DFT results

crystal; space group; method; energy difference ΔE vs. the rock salt (B1) structure [meV per atom]
HgO; No. 216; MS-PBEl; -49.86